DFT results

MgBa2B2S6 in C2/m by r²SCAN -> Frohlich coupling (hole) 3.4, Frohlich coupling (electron) 2.6